DFT results

Sc2CuAl (Amm2) was studied in PET-OMAD-S (machine-learned potential), where its cell volume (8 atoms) equals 148.1 Å³ and its volume per atom equals 18.52 Å³.
P5S (Imm2) was studied in r2SCAN meta-GGA, where its cell volume (24 atoms) equals 590.2 Å³.
Nb3Zn2 (I4/mmm) was studied in r2SCAN+SOC, where its cell volume (10 atoms) equals 167.5 Å³ and its volume per atom equals 16.75 Å³.
Within r2SCANh, TlAg7Zn16Ga8S32 (I-42m) is found to have a cell volume of 2664 Å³ and a number of atoms in the cell of 128.